{"formula": "tetragonal Y2Sc2Sn2C", "sg": "No. 139", "xc": "DFT-r2SCAN", "average Bader charge of Y [e]": 1.68, "average Bader charge of Sc [e]": 1.58, "average Bader charge of Sn [e]": -2.12, "average Bader charge of C [e]": -2.27}
{"formula": "monoclinic Rb2NbSe2S", "sg": "No. 12", "xc": "r²SCAN+rVV10", "average Bader charge of Rb [e]": 0.82, "average Bader charge of Nb [e]": 1.59, "average Bader charge of Se [e]": -1.08, "average Bader charge of S [e]": -1.07}